First-principles data

Formula, Space group, Method, Result
cadmium iron chromium oxide (CdFeCr2O6), #26, PBE+U, cell volume (20 atoms) 211.4 Å³; volume per atom 10.57 Å³
Ti6MoWCo4 intermetallic, #139, MS-B86bl, unit-cell volume 334.9 Å³; number of formula units Z 2
tin selenide (SnSe2), #166, r2SCAN+D3(BJ), unit-cell volume (hexagonal axes) 240.5 Å³; number of atoms in the cell 9
Cd2Al2S4Se, #164, rev-vdW-DF2, unit cell volume 197.5 Å³; number of atoms in the cell 9
CuZrSn intermetallic, #186, GGA-PBEsol, volume of the conventional unit cell 109.6 Å³; number of formula units Z 2
Fe3Al3Si2, P-1, r²SCAN, unit cell volume (Z = 2) 199.7 Å³; volume per atom 12.48 Å³
Zr4SnC2Sb, #187, MS-B86bl, unit cell volume 143.6 Å³; number of atoms in the cell 8
Cd3Pt4Cu intermetallic, #139, BEEF-vdW, volume of the conventional unit cell (16 atoms) 273.6 Å³
yttrium gallium aluminum nitride (YGaAl2N4), #111, GGA-PBEsol, cell volume (8 atoms) 99.02 Å³
zirconium molybdenum telluride (ZrMoTe4), #10, rVV10, cell volume 169.9 Å³; number of formula units Z 1; volume per atom 28.31 Å³
TaTi3Al8 intermetallic, #8, r²SCAN, unit cell volume (Z = 2) 377.8 Å³; volume per atom 15.74 Å³
C16H12O3, P-1, r2SCAN+rVV10, unit cell volume 569.2 Å³; number of formula units Z 2
vanadium manganese cobalt germanide (VMnCoGe), #99, GGA-PBEsol, volume of the unit cell (Z = 1) 46.20 Å³
BaRh2Ga2 intermetallic, #70, r²SCAN, cell volume (40 atoms) 862.4 Å³; volume per atom 21.56 Å³
Ru2CoNi intermetallic, #25, GGA-PBEsol, cell volume V (4 atoms) 47.88 Å³
(SeS7)2(I2), #2, r2SCAN+D4, unit cell volume 541.6 Å³; number of atoms in the cell 18; volume per atom 30.09 Å³